First-principles data

Task: estimate the r2SCAN+rVV10 result for Heusler Ru2TiSn (space group Fm-3m).
Answer: magnetic moment 0.00 μB per formula unit

Q: What does LAK give for hexagonal PrH3O3 (remark: other calculations of this phase find no net moment)?
A: The magnetic moment is 2.00 μB per formula unit.

Q: What does DFT (PBEsol) give for tetragonal La8Hf15Ir16Cu (space group P-4m2)?
A: The total magnetic moment is 0.00 μB per formula unit.

Q: What does r2SCAN+rVV10 give for rhombohedral YGa3Br6 (space group R3)?
A: The total magnetic moment is 0.00 μB/formula unit.

Task: estimate the r2SCAN+rVV10 result for triclinic Ba3Si2B6O16 (space group P-1).
Answer: net moment per formula unit 0.00 μB

Q: What does r2SCAN meta-GGA give for rhombohedral AgCo4MnTe7Se (space group R3m) (remark: another spin order may be lower)?
A: The total spin moment is 4.00 μB/formula unit.

Task: estimate the HSEsol result for Sr2CdO2I2 (space group C2/m).
Answer: magnetic moment per formula unit 0.00 μB

Q: What does r2SCAN+U give for monoclinic Li4FeSbO6 (space group C2)?
A: The magnetic moment per formula unit is 0.00 μB.

Q: What does r2SCAN meta-GGA give for Ti2FeCoSb2 (space group I-42d)?
A: The magnetic moment is 1.00 μB per formula unit.

Task: estimate the DFT (PBE) result for rhombohedral Co4AlSi3 (space group R3).
Answer: total magnetic moment 0.99 μB per formula unit

Task: estimate the PBE+U result for alpha-europium(II) metaborate.
Answer: total spin moment 7.0 μB per formula unit

Q: What does r2SCAN0 give for orthorhombic CsBeAsO4 (space group Pna2_1)?
A: The total magnetic moment per formula unit is 0.00 μB.

Q: What does r2SCAN meta-GGA give for monoclinic MnCo5 (space group C2/m)?
A: The magnetic moment is 12.9 μB per formula unit.

Task: estimate the r2SCAN+rVV10 result for monoclinic Ba6P2NS (space group P2_1/c).
Answer: net moment 0.99 μB/formula unit

Q: What does HSE06 hybrid DFT give for orthorhombic Li4HfO4 (space group Cmcm)?
A: The magnetic moment is 0.00 μB/formula unit.

Q: What does r2SCAN+rVV10 give for monoclinic Tb2Pt6Al (space group C2/m) (remark: 4f moments left out)?
A: The total magnetic moment is 0.00 μB per formula unit.